First-principles data

| Crystal | Space group | Method | Result |
|---|---|---|---|
| tetragonal intermetallic Y5Pd2Al | I4/mcm, #140 | r2SCAN | aluminum site moment 0.05 μ_B |
| monoclinic intermetallic Ta2Fe3Pt4 | C2/m, #12 | r2SCAN | tantalum site moment -0.30 μ_B |